DFT results

amorphous Si4N2O5, C substituting for O, mean over sites / hybrid DFT (HSE06) (remark: this method missed its lab check in oxides; a learned potential made the glass; HSE06 spreads holes too much in silica) / E_t − E_V, vertical transition -1 → 0 1.76 eV / vertical defect level below E_c, charge state -1 to 0 3.77 eV / E_t − E_V, vertical transition -2 → -1 2.87 eV / vertical defect level below E_c, charge state -2 to -1 2.59 eV
amorphous La2O3, Sc substituting for La, mean over sites / hybrid DFT (HSE06) (remark: this method missed its lab check; a learned potential made the glass; only 1 of 6 sites gave a value) / E_t − E_V, vertical transition 0 → +1 -0.14 eV / vertical defect level below E_c, charge state 0 to +1 4.77 eV / E_t − E_V, vertical transition -1 → 0 2.89 eV / vertical defect level below E_c, charge state -1 to 0 1.81 eV
amorphous Hf2Si2O5N2, Si on O's site, mean over sites / hybrid DFT (HSE06) (remark: this method missed its lab check in oxides; a learned potential made the glass; often inside a band) / E_t − E_V, vertical transition -1 → -2 4.32 eV / vertical defect level below E_c, charge state -1 to -2 0.09 eV
amorphous Al2O3, Ga substituting for Al, mean over sites / hybrid DFT (HSE06) (remark: this method missed its lab check; a learned potential made the glass; often inside a band) / E_t − E_V, vertical transition -1 → -2 6.15 eV / vertical defect level below E_c, charge state -1 to -2 -0.76 eV